formula, space group, theory, bulk modulus B0 [GPa], experiment
Sc2OS2, C2/m, DFT-r2SCAN, 79, -
ScAlIrO6, "P-31c, No. 163", DFT-r2SCAN, 187, -
cubic perovskite BaSiO3, Pm-3m, SevenNet-l3i5+D3(BJ) (machine-learned potential), 203, -
Mg5RhPd4, "P4/mmm, No. 123", DFT-r2SCAN, 109, -
AgGa4Sn, "C2/m, No. 12", DFT-r2SCAN, 59, -
YMgAu2Ga2, "P-3m1, No. 164", DFT-r2SCAN, 94, -
Lu2MnHf2N5, "C2/m, No. 12", DFT-r2SCAN, 214, -
Ba2Zn6Ge3, "P-62m, No. 189", DFT-r2SCAN, 54, -
Y3GeOS, P21/m, DFT-r2SCAN, 72, -
MnCu6Zn2, "C2/m, No. 12", DFT-r2SCAN, 138, -
Ce2Ir5B2, "R-3m, No. 166", DFT-r2SCAN, 224, -
ScNi6Si4, P-6m2, DFT-r2SCAN, 192, -
BaAg2SnS4, "I222, No. 23", DFT-r2SCAN, 38, -
Y3Cu11, "Immm, No. 71", DFT-r2SCAN, 109, -
Ba3AsP2, "P-62m, No. 189", r2SCAN+rVV10, 40, -
Ni4BiSb12, "Im-3, No. 204", DFT-r2SCAN, 81, -
ZrSi5C6, "R3, No. 146", GFN1-xTB (tight binding), 184, -
double perovskite Ba2ZnOsO6, -, DFT-r2SCAN, 144, -
ScCuAg2, "I-4m2, No. 119", DFT-r2SCAN, 105, -
ZrNi2Ir, "P4/mmm, No. 123", DFT-r2SCAN, 213, -
hauerite (MnS2), Pa-3, DFT-r2SCAN, 66, "bulk modulus 76 GPa (hauerite, static compression)"
Ca4ScSe5, I4/mmm, r2SCAN+rVV10, 59, -
delafossite CuInO2, -, r2SCAN+U, 139, -
CaAg2Zn10, "Fmmm, No. 69", DFT-r2SCAN, 82, -